Simulation summary

Crystal; Space group; Theory; Result
tetragonal MgZr₄Ru₅; #123; DFT (r2SCAN); "states at the Fermi level per eV per atom of its element (Zr 4d) 0.26; states at the Fermi level per eV per atom of its element (Ru 4d) 0.32"
orthorhombic NbCoB₂; #62; DFT (r2SCAN); "rms displacement at 298 K (Nb, a) 0.053 Å; rms displacement at 298 K (Nb, b) 0.047 Å; rms displacement at 298 K (Nb, c) 0.050 Å; rms displacement at 298 K (Co, a) 0.051 Å; rms displacement at 298 K (Co, b) 0.066 Å; rms displacement at 298 K (Co, c) 0.052 Å"